First-principles data

According to PET-OMat-S (machine-learned potential), cubic ReO3 has a cell volume V of 54.46 Å³, a number of formula units Z of 1 and a volume per atom of 13.62 Å³. At the DFT-PBEsol level, Al2BP2As (I-4m2) shows a cell volume V of 215.2 Å³ and a number of formula units Z of 2. At the SG4 level, Ca2Zn2SiGe (P-6m2) shows a cell volume V (6 atoms) of 124.1 Å³. According to DFT-r2SCAN, HfZr2PdNi3As4 (Pm) has a cell volume V of 181.4 Å³, a number of formula units Z of 1 and a volume per atom of 16.49 Å³. According to DFT-r2SCAN, Ta3NbC4 (R-3m) has a cell volume V (hexagonal axes) of 267.6 Å³ and a number of atoms in the cell of 24. According to vdW-DF3-opt2, rhombohedral LaAlO3 has a cell volume V (hexagonal axes, 30 atoms) of 327.6 Å³. At the PET-OMAD-S (machine-learned potential) level, SrAgO2 (P4/mmm) shows a cell volume V of 58.02 Å³ and a number of atoms in the cell of 4. According to DFT-r2SCAN, Ba2Sr5Ca2 (C2/m) has a cell volume V of 1018 Å³ and a number of formula units Z of 2. At the vdW-DF2 level, K2HgSiSe4 (I-42m) shows a cell volume V (Z = 2) of 483.8 Å³. According to rigid-ion Morse (force field), SnGe3O8 (C2/m) has a cell volume V of 240.0 Å³, a number of atoms in the cell of 24 and a volume per atom of 9.999 Å³. At the AM05 level, In10GaGe (C2) shows a cell volume V of 598.8 Å³ and a number of formula units Z of 2. According to r2SCAN+rVV10, RbNaCrSe2 (P21/m) has a cell volume V (10 atoms) of 261.4 Å³ and a volume per atom of 26.14 Å³.